1. YAl3N4 (space group Cm), Sm substituting for Y (Sm_Y): r2SCAN with HSE06 band edges (remark: 4f levels left out) (+/0) defect level above the top of the valence band 0.37 eV, (+/0) defect level below the bottom of the conduction band 3.34 eV
2. Li2Sr4Si4ON8 (space group P4/mnc): r²SCAN effective mass of holes in the a–b plane 2.4 m_0, hole mass parallel to the c-axis 0.58 m_0
3. CaCrO(PO4) (space group C2/c): r2SCAN+U energy above the convex hull 65 meV/atom, density 3.76 g cm⁻³
4. Cd2OSe (space group I-42d), calculated at 300 K: r²SCAN median phonon mean free path for heat conduction 49 nm, median heat-carrier speed 1.6 km/s, median τ of heat-carrying phonons 23 ps
5. ScInS2 (space group R3m), at 3 GPa: M06-SX theoretical E_g^dir 2.250 eV
6. BaNi2Ge2 (space group Cmcm): r²SCAN DOS at E_F 0.32 per eV per atom
7. C2H6ONCl (space group P21/m): HSE theoretical band gap 5.76 eV
8. (11-20) HgZn2Se2Te surface (space group P3m1), thickness t = 6.3 Å: MS0 theoretical band gap 1.51 eV
9. Hf2FeZn (space group P4/mmm): r²SCAN elastic stiffness constant C11 204 GPa, elastic stiffness constant C12 90.1 GPa, elastic stiffness constant C13 92.0 GPa, elastic stiffness constant C33 194 GPa, elastic stiffness constant C44 61.4 GPa, elastic stiffness constant C66 71.0 GPa
10. Sc2TiZnC (space group P4/mmm): r²SCAN ω_p 1.35 eV, v_F,rms 1.76 ×10⁵ m/s, bulk resistivity × electron mean free path 52.1 ×10⁻¹⁶ Ω m², ω_p,min 1.10 eV, largest principal plasma frequency 1.74 eV, resistivity scaling figure of merit ρλ for the best axis 31.6 ×10⁻¹⁶ Ω m²
11. FeRh2 (space group I4_1/amd): r²SCAN DOS at E_F 0.85 per eV per atom
12. InScAl3N5 (space group R3m), -1.2% uniaxial strain along [0001]: r2SCAN+D3(BJ)+SOC volume 12.0 A^3/atom